Simulation summary

compound, symmetry, system, experimental value, theory, remark, result
Pm-3m Sc3InN(100) on I41/amd Mg2NF(001), -, -, -, r2SCAN+rVV10 with HSE06 band edges, this method failed a lab check: a barrier's change between two metals on one substrate, φ_Bn 0.77 eV; φ_Bp 2.90 eV
YLiS₂, I4₁/amd, (001) plane strained biaxially by -1.6%, -, mBEEF, -, calculated band-gap energy 2.81 eV
NaSmSe2, R-3m, -, -, r2SCAN+rVV10 shifted to the HSE06 gap, -, "n_o(589 nm) 2.60; n (E ∥ c, λ = 589 nm) 2.42"
Sn12PoS23, R3, "gap: HSE06, wavelength: 589, thickness: 500", -, r2SCAN with independent particles and HSE06's gap, -, polarization anisotropy of the absorption onset 0.03 eV; absorption coefficient at 589 nm 3.68 per μm; maximum theoretical power conversion efficiency (PCE) of a solar absorber layer 500 nm thick 22.5 %; electronic contribution to the relative permittivity at the independent-particle level 7.77
Tl₃Th₂, P4/m, -, -, r2SCAN, -, formation energy per atom -0.22 eV per atom
Mo₂ZrO₈, P3̄m1, -, "Mo2ZrO8 (α, P-31c): bulk modulus = 17 GPa", r2SCAN+rVV10, -, ∂E_g/∂p -9.7 meV/GPa; calculated band gap volume deformation potential 0.05 eV; calculated direct-gap volume deformation potential a_V 0.22 eV; bulk modulus under hydrostatic loading 5.3 GPa
Y₃CBi, Pm3̄m, -, -, r2SCAN, -, total magnetic moment per atom 0.00 μ_B/atom
Ca4Ga3Sn, Pmm2, -, -, r2SCAN, -, density of states at the Fermi energy including spin-orbit interaction 0.51 per eV per atom
Ga₂ZnMg₃, Ibam, -, -, r2SCAN, -, density of electronic states at ε_F 0.30 per eV per atom
IrMgGe, P4/nmm, "(100) surface, 12.2 Å thick film", -, LDA, -, density of states within about 0.2 eV of the Fermi energy 0.514 states/eV per atom
NiFe₂V₃P₆O₂₄, P1, -, -, r2SCAN+U, -, elastic constant C44 56.1 GPa; elastic constant C55 49.0 GPa; elastic constant C66 52.7 GPa; elastic constant C14 9.9 GPa; elastic constant C15 2.3 GPa; elastic constant C16 2.3 GPa
ScGa₂B₂N₅, R3m, -, -, r2SCAN, -, E_onset (α = 10 μm⁻¹) 3.846 eV; optical reflectance for 589 nm light 18.67 %; n at 589 nm 2.521; k (589 nm) 0.000; n at 193 nm 2.595; k (193 nm) 1.100
Al₂AuCu₅, Pbam, -, -, r2SCAN, -, resistivity–mean free path product along the worst axis 8.43 ×10⁻¹⁶ Ω m²
VYOSe₂, C2/m, "(001) surface, Se-terminated, with Y beneath", -, r2SCAN, -, E_vac − E_F 3.63 eV
amorphous 68.7HfO₂-22.7La₂O₃-8.6SiO₂ (mol%), -, -, -, r2SCAN+rVV10, a learned potential made the glass; this method failed its lab check; its conductivities tend to be low, Allen-Feldman thermal conductivity at 600 K 0.835 W/m-K
Mn₅LaSr₄O₁₅, P1̄, -, -, r2SCAN+U, -, total magnetic moment per atom 0.00 μ_B/atom